First-principles data

Within r²SCAN+D3(BJ), Mg2ZnN2 (magnesium zinc nitride) in I4/mmm is found to have a volume of the conventional unit cell (Z = 2) of 116.5 Å³.

MoO2 in R3m was studied in HSE06+D3(BJ), where its unit cell volume (hexagonal axes) equals 97.27 Å³, its number of formula units Z equals 3 and its volume per atom equals 10.81 Å³.